Computed values

Task: estimate the r2SCAN+U result for NiNa2Si4O10 [P-1].
Answer: ΔE_hull 7 meV/atom and density 2.92 g/cc

Task: estimate the r2SCAN+rVV10 result for CdLiCl3 [P2_1/m].
Answer: ΔE_hull 19 meV/atom, cohesive energy 3.07 eV per atom and density 3.42 g/cc

Q: What does r2SCAN+U give for VCoMg14O16 [Pmmm]?
A: The ΔE_hull is 36 meV/atom and the density is 3.91 g/cc.

Q: What does r2SCAN+rVV10 give for KSeCN [P2_1/c]?
A: The ΔE_hull is 153 meV/atom, the cohesive energy is 4.45 eV per atom and the density is 2.57 g/cc.
When KSeCN (P21/c) is measured, the density is 2.347 g/cm³.

Q: What does r2SCAN+U+rVV10 give for Fe2AgBr8 [C2/m]?
A: The ΔE_hull is 65 meV/atom and the density is 4.29 g/cc.

Q: What does r2SCAN+rVV10 give for YRbCs2Br6 [P2_1/c]?
A: The ΔE_hull is 24 meV/atom, the cohesive energy is 3.68 eV per atom and the density is 3.78 g/cc.

Q: What does r2SCAN+U+rVV10 give for K2HgMnCl6 [P-1]?
A: The ΔE_hull is 31 meV/atom, the density is 3.51 g/cc and the formation energy per atom including spin-orbit coupling is -1.620 eV per atom.

Q: What does r²SCAN give for InGa3N4 [P3m1]?
A: The ΔE_hull is 64 meV/atom, the cohesive energy is 4.21 eV per atom and the density is 6.37 g/cc.

Q: What does r²SCAN give for LiNbO2F2 [P21/c]?
A: The ΔE_hull is 9 meV/atom, the cohesive energy is 5.69 eV per atom and the density is 4.16 g/cc.

Q: What does r2SCAN+U give for MoMn2CaBa4O12 [R3m]?
A: The ΔE_hull is 11 meV/atom and the density is 5.70 g/cc.

Task: estimate the r2SCAN+rVV10 result for CrCoCs2S4 [Fddd].
Answer: ΔE_hull 0.0 meV/atom, cohesive energy 3.89 eV per atom and density 3.71 g/cc

Task: estimate the r2SCAN+U+rVV10 result for RbTl2CrCl6 [P21/c].
Answer: ΔE_hull 37 meV/atom, density 4.44 g/cc and formation energy per atom including spin-orbit coupling -1.451 eV per atom

Task: estimate the r2SCAN+rVV10 result for Np3ScK4S8 [R-3m].
Answer: ΔE_hull 12 meV/atom, cohesive energy 4.91 eV per atom, density 4.67 g/cc and formation energy per atom including spin-orbit coupling -1.919 eV per atom

Task: estimate the r²SCAN result for V3Ga2MgO8 [C2/m].
Answer: ΔE_hull 0.0 meV/atom, cohesive energy 5.66 eV per atom and density 5.11 g/cc

Q: What does r2SCAN+U give for VMgBO4 [Cmcm]?
A: The ΔE_hull is 94 meV/atom and the density is 3.98 g/cc.

Q: What does r²SCAN give for olivine-type Cd2GeO4?
A: The ΔE_hull is 0.0 meV/atom, the cohesive energy is 4.05 eV per atom and the density is 6.24 g/cc.
Experimentally, it has a density of 6.4 g/cm³ (olivine, direct density measurement).

Task: estimate the r2SCAN+rVV10 result for In3GaSb4 [P-43m].
Answer: ΔE_hull 12 meV/atom, cohesive energy 2.96 eV per atom, density 5.66 g/cc and formation energy per atom including spin-orbit coupling -0.192 eV per atom

Task: estimate the r2SCAN+rVV10 result for Ra2SrBi2 [Cmc21].
Answer: ΔE_hull 16 meV/atom, cohesive energy 3.13 eV per atom, density 6.58 g/cc and formation energy per atom including spin-orbit coupling -1.042 eV per atom

Task: estimate the r2SCAN+rVV10 result for C14H8N6Ni2 [C2/c].
Answer: ΔE_hull 227 meV/atom, cohesive energy 5.42 eV per atom and density 2.00 g/cc

Q: What does r2SCAN+rVV10 give for C12H15NO6 [P2_1]?
A: The ΔE_hull is 304 meV/atom, the cohesive energy is 4.70 eV per atom and the density is 1.47 g/cc.

Q: What does r2SCAN+rVV10 give for C5H9N3O2 [P21/c]?
A: The ΔE_hull is 194 meV/atom, the cohesive energy is 4.50 eV per atom and the density is 1.46 g/cc.

Task: estimate the r2SCAN+rVV10 result for ordered Cs0.5Rb1.5Se [Pmc2_1].
Answer: ΔE_hull 2 meV/atom, cohesive energy 2.73 eV per atom and density 3.89 g/cc

Q: What does r2SCAN+U give for NiBaLiF6 [Cc]?
A: The ΔE_hull is 47 meV/atom and the density is 4.08 g/cc.

Q: What does r2SCAN+rVV10 give for In3AgP2Se2 [P-4m2]?
A: The ΔE_hull is 12 meV/atom, the cohesive energy is 3.37 eV per atom and the density is 5.26 g/cc.